r2SCAN meta-GGA gives Ba3NpO6 [C2/m] a size of the spin moment per neptunium atom with spin-orbit interaction included of 0.96 μ_B. r2SCAN meta-GGA predicts that bilayer Ruddlesden–Popper La-327 [Cmcm] has an enthalpy of formation of -2.78 eV atom⁻¹.